DFT results

1. monoclinic MgBe2F6 in C2: r²SCAN volume of the conventional unit cell 229.7 Å³, number of atoms in the cell 18, volume per atom 12.76 Å³